Simulation summary

When AgICl5 [P-1] is calculated with r2SCAN+rVV10, the volume of the conventional unit cell (14 atoms) is 420.7 Å³.